Calculated properties

amorphous 73.4ZrO2-26.6Ta2O5 (mol%) by r2SCAN with HSE06's shift (remark: a learned potential made the glass) => calculated band gap energy by the Tauc method 4.829 eV, n (λ = 633 nm) 2.174
amorphous 87.6SiO2-9P2O5-3.4Al2O3 (mol%) by r2SCAN with HSE06's shift (remark: a learned potential made the glass) => calculated band gap energy by the Tauc method 7.87 eV, n (λ = 633 nm) 1.450
amorphous 72SnO2-15MgO-13WO3 (mol%) by r2SCAN with HSE06's shift (remark: a learned potential made the glass) => calculated band gap energy by the Tauc method 3.080 eV, n (λ = 633 nm) 2.016
amorphous 58.6SiO2-23ZrO2-13.6GeO2-4.7Al2O3 (mol%) by r2SCAN with HSE06's shift (remark: a learned potential made the glass) => calculated band gap energy by the Tauc method 5.801 eV, n (λ = 633 nm) 1.643
amorphous 69.3TiO2-24.2Nb2O5-6.5La2O3 (mol%) by r2SCAN with HSE06's shift (remark: a learned potential made the glass) => calculated band gap energy by the Tauc method 4.200 eV, n (λ = 633 nm) 2.267
amorphous Si29In20Te51 by r2SCAN with HSE06's shift (remark: a learned potential made the glass; this method failed a lab check: Tauc gap, between like materials) => calculated band gap energy by the Tauc method 0.933 eV
amorphous Si84Zn16 oxide by r2SCAN with HSE06's shift (remark: a learned potential made the glass) => calculated band gap energy by the Tauc method 5.587 eV, n (λ = 633 nm) 1.510
amorphous Sb40Ge25Te35 by r2SCAN with HSE06's shift (remark: a learned potential made the glass; this method failed a lab check: Tauc gap, between like materials) => calculated band gap energy by the Tauc method 0.268 eV
amorphous 92.5HfO2-7.5Al2O3 (mol%) by r2SCAN with HSE06's shift (remark: a learned potential made the glass) => calculated band gap energy by the Tauc method 5.542 eV, n (λ = 633 nm) 2.043
amorphous Al56B22Y22 oxide by r2SCAN with HSE06's shift (remark: a learned potential made the glass) => calculated band gap energy by the Tauc method 6.098 eV, n (λ = 633 nm) 1.727
amorphous Si78Mg22 oxynitride with 25% N by r2SCAN with HSE06's shift (remark: a learned potential made the glass) => calculated band gap energy by the Tauc method 5.42 eV, n (λ = 633 nm) 1.639
amorphous Hf42Ba30Ti20Al8 oxide by r2SCAN with HSE06's shift (remark: a learned potential made the glass) => calculated band gap energy by the Tauc method 4.69 eV, n (λ = 633 nm) 1.956
amorphous 43.9La2O3-28.8HfO2-27.3SrO (mol%) by r2SCAN with HSE06's shift (remark: a learned potential made the glass) => calculated band gap energy by the Tauc method 4.994 eV, n (λ = 633 nm) 2.028
amorphous 88HfO2-4.7Al2O3-7.3ZrO2 (mol%) by r2SCAN with HSE06's shift (remark: a learned potential made the glass) => calculated band gap energy by the Tauc method 5.418 eV, n (λ = 633 nm) 2.083
amorphous Si0.6Ca0.4O0.783N0.544 by r2SCAN with HSE06's shift (remark: a learned potential made the glass) => calculated band gap energy by the Tauc method 5.166 eV, n (λ = 633 nm) 1.801
amorphous 79SiO2-21TiO2 (mol%) by r2SCAN with HSE06's shift (remark: a learned potential made the glass) => calculated band gap energy by the Tauc method 4.937 eV, n (λ = 633 nm) 1.582